compound; symmetry; case; method; result
BaPd₂Si (barium palladium silicide); Pmmn, no. 59; -; r²SCAN; "wavelength (dip in reflectance) 400 nm; reflectance (dip in reflectance) 33 %"
CdZn3TeSSe2; Amm2; -; LDA; formation energy -0.5 eV per atom
CaRhIrGa₂ intermetallic; P4/nmm, no. 129; -; r²SCAN; states at Fermi level with spin-orbit coupling 0.35 per eV per atom
CsZnSnCl₅ (cesium zinc tin chloride); C2/c, no. 15; 119Sn Mössbauer effect; r²SCAN+rVV10; "isomer shift against CaSnO3 or SnO2 (Sn) 4.35 mm/s; quadrupole splitting (Sn) 0.90 mm/s; field gradient Vzz (Sn) -10.8 ×10²¹ V/m²; field gradient's asymmetry (Sn) 0.28"
NaCu₃O₂ (sodium copper oxide); Ibam, no. 72; temperature: 300, mass of: Na, mass: 87.6; Boltzmann equation in r²SCAN, with Na's mass set to 87.6; "share of the lattice thermal conductivity that is tunnelling between modes at 300 K by the Boltzmann equation in r2SCAN, with one element's mass changed 6.85 %; share of the heat-carrying phonons' scattering that is by four-phonon collisions at 300 K by the Boltzmann equation in r2SCAN, with one element's mass changed 18.0 %; free path beyond which half of the heat is carried at 300 K by the Boltzmann equation in r2SCAN, with one element's mass changed 12.4 nm; lattice thermal conductivity along a at 300 K by the Boltzmann equation in r2SCAN, with one element's mass changed 2.44 W/(m K); lattice thermal conductivity along b at 300 K by the Boltzmann equation in r2SCAN, with one element's mass changed 3.97 W/(m K); lattice thermal conductivity along c at 300 K by the Boltzmann equation in r2SCAN, with one element's mass changed 3.91 W/(m K)"
Ca₂YPt intermetallic; P4mm, no. 99; -; r²SCAN; "absorption of a small sphere in water (400 to 700 nm) 47 μm²/μm³; absorption of a small sphere in water (700 to 1350 nm) 6.2 μm²/μm³"
Nb₄SiBi₂; I4/mcm, no. 140; -; r²SCAN; "field gradient Vzz (Bi) 10.9 ×10²¹ V/m²; field gradient's asymmetry (Bi) 0.96; quadrupole coupling size (Bi) 111 MHz; highest NQR line (Bi) 17.0 MHz"
ScSbO₄; Cmmm, no. 65; (010) plane strained biaxially by -3%, remaining dimensions unchanged; HSE06; calculated band gap 4.1 eV